Formula; Symmetry; Method; Result
CoPtFeMn; Imm2; PBEsol; unit cell volume (Z = 2) 94.84 Å³
ZnSe; P63/mmc; PBEsol; "unit cell volume 74.15 Å³; number of atoms in the cell 4"
MgCa₂AsP; Cmc2₁; r2SCAN; "unit-cell volume 486.0 Å³; number of formula units Z 4"
Sb₃AsN₁₂; R3m; r²SCAN+rVV10; "unit cell volume (hexagonal axes, Z = 3) 760.1 Å³; volume per atom 15.83 Å³"
scandium oxide; P-42₁c; PBEsol; "unit cell volume 282.1 Å³; number of atoms in the cell 20"
Al₂Li₂SeTe₃; C2; MACE-MPA-0+D3(BJ) (machine-learned potential); conventional cell volume (16 atoms) 433.8 Å³
K4Ba4Ti3SnRu4O24; P-43m; r2SCAN; "cell volume V (Z = 1) 498.8 Å³; volume per atom 12.47 Å³"
InAl₅Ag₁₂; P-62m; GAM; "unit cell volume 319.6 Å³; number of formula units Z 1; volume per atom 17.75 Å³"
Nb₄Ta₅Ti₄; C2/m; r2SCAN; "cell volume 462.5 Å³; number of atoms in the cell 26"
TlCa₂Li; Fm-3m; MACE-MPA-0 (machine-learned potential); "unit cell volume 462.2 Å³; number of formula units Z 4"
lautite (CuAsS); -; PET-OMat-S (machine-learned potential); "unit cell volume 236.6 Å³; number of formula units Z 4; volume per atom 19.72 Å³"
SnGeSiO₆; P312; PBEsol; "unit-cell volume (Z = 1) 87.43 Å³; volume per atom 9.714 Å³"